Calculated properties

Calculations on tetragonal InSn (space group #123) (-1% uniaxial strain along [100]) with DFT (PBEsol) (remark: doubtful: the k-mesh, or the interpolation on it, may be too coarse) yield a lowest zone-center optical phonon frequency (negative if imaginary) of 22.94 cm⁻¹.
With r2SCAN+rVV10 with HSE06 band edges, we obtain for PtS2/MoSeTe bilayer (remark: this method failed a lab check: barrier for holes) a ΔEv (MoSeTe relative to PtS2) of 1.782 eV.
With r2SCAN + SOC, we obtain for electrons in monoclinic LaO4V (remark: The electrons are so heavy that they may hop rather than move in bands, which the calculation assumes) a Seebeck coefficient (1e+18 cm⁻³ doping, 900 K) of -853 uV/K, a Seebeck coefficient (1e+19 cm⁻³ doping, 900 K) of -655 uV/K, a Seebeck coefficient (1e+20 cm⁻³ doping, 900 K) of -456 uV/K and a Seebeck coefficient (1e+21 cm⁻³ doping, 900 K) of -258 uV/K.
Calculations on Ba2LaAl2Sb4 (space group C2/m) with r2SCAN+rVV10 yield a 5p orbital population per Ba atom (occupied states) of 6.0, a mean energy of the filled barium 5p states measured from the Fermi level of -14.77 eV, a 5d orbital population per La atom (occupied states) of 2.1, a 4f orbital population per La atom (occupied states) of 0.2, a mean energy of the filled lanthanum 4f states measured from the Fermi level of -1.99 eV and a 3p orbital population per Al atom (occupied states) of 1.9.